rhombohedral ZrICl in R3m, rhombohedral was studied in hybrid DFT (HSE06), where its calculated lowest direct bandgap equals 1.90 eV.
Within DFT (r2SCAN), orthorhombic barium lanthanum oxide BaLa2O4 in Cmcm, orthorhombic is found to have a calculated lowest direct bandgap of 3.13 eV.
Within DFT (r2SCAN), simmonsite Na2LiAlF6 is found to have a calculated lowest direct bandgap of 8.56 eV.
Within HSEsol, rhombohedral magnesium cadmium tungsten oxide MgCd2WO6 in R3, rhombohedral is found to have a calculated lowest direct bandgap of 4.15 eV, a mass density of 7.75 g cm⁻³ and an energy above the convex hull of competing phases of 22 meV per atom.
Within hybrid DFT (HSE06), BiSbI2 in C2/m is found to have a calculated lowest direct bandgap of 1.28 eV.
PtTeS in P63/mmc was studied in hybrid DFT (HSE06), where its calculated lowest direct bandgap equals 1.11 eV.
tetragonal copper gold tantalum telluride Cu2AuTaTe4 in P-42m, tetragonal was studied in hybrid DFT (HSE06), where its calculated lowest direct bandgap equals 2.12 eV.
Within r²SCAN+U, triclinic manganese rhenium oxide MnReO4 in P-1, triclinic is found to have a calculated lowest direct bandgap of 0.69 eV.